Calculated properties

- LiCl(100) deposited on RbNdO₂(101̄4): r²SCAN+rVV10 work per unit area to separate the interface into two free surfaces 0.48 J/m^2, shortest interatomic distance across the interface 1.83 Å, interface dipole barrier 1.31 eV
- Cu(100) deposited on Li₃NbO₄(100): r²SCAN+rVV10 (remark: this method failed a lab check: work of separation) work per unit area to separate the interface into two free surfaces 0.69 J/m^2
- Rb₂PbCl₆(111) deposited on GeSb₂Te₄(0001): r²SCAN+rVV10 work per unit area to separate the interface into two free surfaces 0.25 J/m^2, shortest interatomic distance across the interface 3.69 Å, interface dipole barrier 0.97 eV
- PtTeSe homobilayer: r²SCAN+rVV10 (remark: this method failed a lab check: work of separation) energy per unit area required to separate the layers 0.384 J/m^2
- Ti₃AlC(100) deposited on CsPbCl₃(100): r²SCAN+rVV10 (remark: this method failed a lab check: work of separation) work per unit area to separate the interface into two free surfaces 1.38 J/m^2
- TiO₂(110) [P4₂/mnm] deposited on PdS(110): r²SCAN+rVV10 work per unit area to separate the interface into two free surfaces 0.36 J/m^2, shortest interatomic distance across the interface 1.63 Å, interface dipole barrier -0.93 eV
- BaSe(100) deposited on RbN₃(112): r²SCAN+rVV10 work per unit area to separate the interface into two free surfaces 0.39 J/m^2, shortest interatomic distance across the interface 2.78 Å, interface dipole barrier 0.83 eV
- Cu₂O(111) deposited on CaCrO₄(110): r²SCAN+rVV10 work per unit area to separate the interface into two free surfaces 1.24 J/m^2, shortest interatomic distance across the interface 1.82 Å, interface dipole barrier -0.44 eV